Simulation summary

formula  space group  case  functional  remark  result
orthorhombic CuNi3Sn2S8  Imm2  Sn-119 Mossbauer data  DFT (r2SCAN)  -  δ_IS (Sn, rel. to CaSnO3 or SnO2) 1.32 mm/s; Sn Mössbauer ΔE_Q 0.32 mm/s; electric field gradient (EFG) V_zz at tin nuclei -3.85 ×10²¹ V/m²; EFG asymmetry (Sn) 0.03
hexagonal FeNiSb  P-62m  -  PBEsol+SOC  not the ground state  electronic density of states near the Fermi level (within about 0.4 eV) 0.967 states/eV per atom; maximum site-projected spin moment 2.392 Bohr magnetons; magnitude of the largest atomic orbital magnetic moment 0.104 Bohr magnetons
tetragonal Y2RhIr3Si4  P-4m2  -  DFT (r2SCAN)  -  computed E_g 0.00 eV
orthorhombic Ba2SrCa2(BO3)3Cl  C222_1  -  DD-RSH-CAM with spin-orbit coupling  -  computed difference between the lowest direct and fundamental band gaps (E_dir − E_g) in DD-RSH-CAM 0.09 eV
zinc-blende GaBi  F-43m  -  G0W0 from HSE06 with spin-orbit coupling  -  E_inv (G0W0, negative for inverted bands) -1.85 eV; class margin from G₀W₀ quasiparticle energies 1.85 eV
ML α-In2Se3 (octahedral In down)/TiS2 interface  -  -  r2SCAN+rVV10 with HSE06 band edges  this method failed a lab check: a barrier's change between two contacts, against spectra  Schottky barrier to the conduction band 0.475 eV; Schottky barrier to the valence band 1.063 eV
Fe4Al3Ge  P4/mmm  (100) surface, ending in 4 Fe over Al3Ge  DFT (r2SCAN)  -  WF 4.13 eV
monoclinic C4H6B12Cs2I12N2  C2/m  -  r2SCAN+rVV10 shifted to the HSE06 gap  -  refractive index at 589 nm for light polarized at 57° to a 1.98; n_b(589 nm) 1.98; refractive index at 589 nm at 25° to the c axis 2.01
hexagonal Hf3Ni2AuZn3  P-62m  -  DFT (r2SCAN)  -  modulus of rigidity 65.1 GPa; elastic modulus (E) 171 GPa; lateral contraction ratio ν 0.31; crystallographic density D_x 12.1 g/cc; bulk modulus B 151 GPa; universal anisotropy index (5G_V/G_R + K_V/K_R − 6) 0.51
monoclinic Ba2SnTe3  C2/c  -  r2SCAN+rVV10  -  electron effective mass m_e* along the b direction 0.13 m_0; electron effective mass along a direction 10° from [001] 1.0 m_0; effective mass of conduction electrons along a direction inclined 10° to the reciprocal lattice vector a* 2.3 m_0
beta-tantalum oxide nitride  -  O_i, Δμ at the growth limit of lowest defect ΔH_f  r2SCAN with HSE06 band edges  -  charge-state +1 formation energy (E_F at the VB maximum) 2.99 eV; charge-state -1 formation energy (E_F at the VB maximum) 7.79 eV; charge-state -2 formation energy (E_F at the VB maximum) 8.89 eV
ErPt3/Ge(100) metal-semiconductor junction  -  -  DFT (r2SCAN)  -  energy per unit interface area 0.11 J m-2
tetragonal Cs2Y2Bi2S  I4/mmm  -  r2SCAN+rVV10  -  size of the S NMR quadrupolar coupling C_Q 0.475 MHz; maximum sulfur nuclear quadrupole resonance (NQR) frequency 0.237 MHz
tetragonal Sc2Ni2In  P4/mbm  -  DFT (r2SCAN)  -  bulk resistivity times mean free path along the axis where the product is largest 25.4 ×10⁻¹⁶ Ω m²
MgCd2InPd6Si2  R3m  -  AM05  doubtful: it includes the strain energy of another functional's geometry  MgCdPd3Si–CdInPd3Si mixing energy (R3m endmembers as reference) -0.090 meV per atom
monoclinic ordered Ba0.25Sr0.75AuSn  C2/m  -  DFT-LDA  -  electronic density of states near the Fermi level (within about 0.4 eV) 0.583 states/eV per atom
Ca2ZrO4  Pbam  Pm on Ca's site  r2SCAN with HSE06 band edges  further charges may be stable; 4f levels left out  transition level ε(+/0) measured from the VBM 4.84 eV; transition level ε(+/0) measured down from the CBM 0.62 eV
monoclinic K2Tb2US6  C2/m  -  hybrid DFT (HSE06)  4f levels left out  computed minimum direct energy gap 2.81 eV
orthorhombic Cs5SbO  Immm  -  r2SCAN+rVV10  -  shortest Cs–O bond length 2.71 Å; shortest Cs–Sb bond length 4.01 Å
tau1-Fe3Al3Si2  -  -  DFT (r2SCAN)  -  computed E_g 0.00 eV
orthorhombic Zr2Cu2Ga3  Cmcm  -  DFT (r2SCAN)  -  elastic modulus c11 218 GPa; elastic modulus c12 68.3 GPa; elastic modulus c13 107 GPa; elastic modulus c22 250 GPa; elastic modulus c23 75.2 GPa; elastic modulus c33 202 GPa
NH4GaF4  I4/mcm  holes  r2SCAN + spin-orbit coupling  The holes are so heavy that they may hop rather than move in bands, which the calculation assumes  Seebeck coefficient S at T = 600 K and doping concentration 1e+18 cm⁻³ 877 μV K⁻¹; Seebeck coefficient S at T = 600 K and doping concentration 1e+19 cm⁻³ 679 μV K⁻¹; Seebeck coefficient S at T = 600 K and doping concentration 1e+20 cm⁻³ 481 μV K⁻¹; Seebeck coefficient S at T = 600 K and doping concentration 1e+21 cm⁻³ 283 μV K⁻¹
orthorhombic distrontium stannate (Sr2SnO4)  Fddd  -  DFT-LDA  doubtful: it includes the strain energy of another functional's geometry  enthalpy of formation -2.66 eV/atom
monoclinic CsMnGa2(PO4)3·2H2O  C2/c  -  r2SCAN+U  -  phonon free energy at 50 K 122 meV per atom; phonon free energy at 100 K 120 meV per atom; phonon free energy at 200 K 112 meV per atom; phonon free energy at 298 K 98 meV per atom; phonon free energy at 600 K 24 meV per atom; phonon free energy at 1000 K -121 meV per atom